Computed values

Crystal & Space group & Method & Reflectance at a wavelength of 450 nm [%] & Reflectance at a wavelength of 550 nm [%] & Reflectance at a wavelength of 633 nm [%] & Reflectance at a wavelength of 650 nm [%] \\
\hline
Y3Mg3Pt2Cu & P-62m & r2SCAN & 53 & 62 & 61 & 61 \\
MgRhAs & P-62m & r2SCAN & 39 & 40 & 53 & 54 \\
Pt2Sn & Pnma & r2SCAN & 50 & 50 & 54 & 56 \\
PdN2Se & Cmcm & r2SCAN+rVV10 & 24 & 24 & 33 & 33 \\
BaCuZn & C2/m & r2SCAN & 46 & 60 & 62 & 62 \\
Fe2NiIr & Cmmm & r2SCAN & 63 & 66 & 64 & 63 \\
Hf4Pd2In5 & P2/m & r2SCAN & 53 & 55 & 56 & 57 \\
Ca2ZrPd9 & P4/mmm & r2SCAN & 54 & 56 & 53 & 52 \\
Hf3Ru4Zn & P4/mmm & r2SCAN & 45 & 51 & 49 & 48 \\
Zr5C3N2 & R-3m & r2SCAN & 30 & 22 & 24 & 27 \\
Ni2RhSe4 & P-1 & r2SCAN & 49 & 52 & 51 & 51 \\
Cu5AlGe & P4/mmm & r2SCAN & 55 & 60 & 77 & 80 \\
ZrCu4Si2 & P42/mnm & r2SCAN & 45 & 47 & 50 & 51 \\
LaMg11In & C2/m & r2SCAN & 75 & 74 & 77 & 77 \\
BiInS2 & P2 & r2SCAN+rVV10 & 31 & 34 & 38 & 38 \\
VFeAl & I4mm & r2SCAN & 52 & 50 & 54 & 55 \\